Simulation summary

DFT-r2SCAN run on Ca4HoO(BO3)3 (Cm) finished: effective mass mn* for electrons 7° away from the c axis = 0.46 m_e, electron mass parallel to the b-axis = 0.74 m_e, electron effective mass at 7° from the normal to the bc plane = 0.98 m_e